First-principles data

Crystal	Space group	System	Method	Calculated bandgap bowing coefficient b [eV]
IrAs1.5Sb1.5	Im-3	random alloy	HSE06 hybrid DFT	1.12
Cd0.875Mg0.125GeAs2	#122	random alloy	HSE06 hybrid DFT	0.04